{"formula": "CsKMnF2Cl4", "sg": "I-4m2, no. 119", "xc": "HSE", "remark": "another spin order may be lower", "total spin moment [μB/formula unit]": 3.00}
{"formula": "rock-salt scandium bismuthide", "xc": "r2SCAN+rVV10", "net moment [μB/formula unit]": 0.00}
{"formula": "C14 Laves phase TaFe2", "xc": "r²SCAN", "magnetic moment per formula unit [μB]": 4.31}
{"formula": "NaFeO3", "sg": "R-3c, no. 167", "xc": "DFT-LDA", "remark": "not the ground state", "total magnetic moment per formula unit [μB]": 0.00}
{"formula": "CdZn4O5", "sg": "I-4, no. 82", "xc": "r²SCAN", "net magnetic moment per formula unit [μB]": 0.00}
{"formula": "BaSrZnWO6", "sg": "F-43m, no. 216", "xc": "r2SCAN+rVV10", "total spin moment [μB/formula unit]": 0.00}
{"formula": "InGa2Al2Sb5", "sg": "C2, no. 5", "xc": "r²SCAN", "total magnetic moment [μB per formula unit]": 0.00}
{"formula": "CoPtCu6", "sg": "P-6m2", "xc": "DFT-LDA", "remark": "another spin order may be lower", "total magnetic moment [μB per formula unit]": 1.25}